DFT results

[PBEsol+D3(BJ)] CuPt-ordered In2AsSb (#160): conventional cell volume (hexagonal axes) = 361.4 Å³, number of formula units Z = 3
[SOGGA] Ca3N2 (#164): conventional cell volume (5 atoms) = 84.18 Å³
[r2SCAN] Nb2MoCu (#123): unit cell volume = 63.48 Å³, number of formula units Z = 1
[GAM] CaCu3Ge4O12 (Im-3): volume of the conventional unit cell = 401.8 Å³, number of atoms in the cell = 40, volume per atom = 10.04 Å³